With HSE06, we obtain for chalcopyrite MgSiN2 in No. 122 a formation energy from the elements of -1.2 eV atom⁻¹. With phonons alone in r2SCAN, at 300 K, we obtain for ThPdIn in No. 189 an electron λ_mfp (300 K, r2SCAN) of 6.4 nm.